Nb2PtSi2 (C2/m) by r2SCAN => reflectance at 450 nm 49 %, reflectance at 550 nm 51 %, reflectance at 633 nm 52 %, reflectance at 650 nm 53 %
ordered PdIn0.75Al0.25 (P4/mmm) by r2SCAN => reflectance at 450 nm 41 %, reflectance at 550 nm 44 %, reflectance at 633 nm 53 %, reflectance at 650 nm 59 %
L12 Ti3Al (Pm-3m) by r2SCAN => reflectance at 450 nm 52 %, reflectance at 550 nm 58 %, reflectance at 633 nm 57 %, reflectance at 650 nm 57 %
platinum cadmium arsenide (Pt5CdAs) (P4/mmm) by r2SCAN => reflectance at 450 nm 61 %, reflectance at 550 nm 66 %, reflectance at 633 nm 66 %, reflectance at 650 nm 66 %
molybdenum iridium phosphide (MoIrP) (Pnma) by r2SCAN => reflectance at 450 nm 50 %, reflectance at 550 nm 55 %, reflectance at 633 nm 56 %, reflectance at 650 nm 57 %
intermetallic Co4ZnGa11 (P2/m) by r2SCAN => reflectance at 450 nm 51 %, reflectance at 550 nm 50 %, reflectance at 633 nm 48 %, reflectance at 650 nm 47 %
Co2Si3P (P-4m2) by r2SCAN => reflectance at 450 nm 38 %, reflectance at 550 nm 35 %, reflectance at 633 nm 32 %, reflectance at 650 nm 31 %
barium rhodium oxide (Ba3Rh2O7) (I4/mmm) by r2SCAN => reflectance at 450 nm 15 %, reflectance at 550 nm 25 %, reflectance at 633 nm 27 %, reflectance at 650 nm 27 %
strontium calcium zinc germanide (SrCaZnGe) (F-43m) by r2SCAN => reflectance at 450 nm 58 %, reflectance at 550 nm 58 %, reflectance at 633 nm 60 %, reflectance at 650 nm 60 %
SrRh2Ga2 (Fddd) by r2SCAN => reflectance at 450 nm 50 %, reflectance at 550 nm 51 %, reflectance at 633 nm 54 %, reflectance at 650 nm 54 %
lead selenide (Pb6Se5) (C2/m) by r²SCAN+rVV10 => reflectance at 450 nm 55 %, reflectance at 550 nm 48 %, reflectance at 633 nm 45 %, reflectance at 650 nm 44 %
La8GaAl2 (C2/m) by r2SCAN => reflectance at 450 nm 66 %, reflectance at 550 nm 64 %, reflectance at 633 nm 64 %, reflectance at 650 nm 64 %
GaGeSb (R-3m) by r²SCAN+rVV10 => reflectance at 450 nm 50 %, reflectance at 550 nm 46 %, reflectance at 633 nm 43 %, reflectance at 650 nm 43 %
intermetallic UPuFeIr (F-43m) by r2SCAN => reflectance at 450 nm 58 %, reflectance at 550 nm 68 %, reflectance at 633 nm 68 %, reflectance at 650 nm 68 %
intermetallic MoIr5 (Cmmm) by r2SCAN => reflectance at 450 nm 68 %, reflectance at 550 nm 70 %, reflectance at 633 nm 72 %, reflectance at 650 nm 72 %
strontium palladium aluminum silicide (Sr2Pd6AlSi) (C2/m) by r2SCAN => reflectance at 450 nm 54 %, reflectance at 550 nm 49 %, reflectance at 633 nm 50 %, reflectance at 650 nm 51 %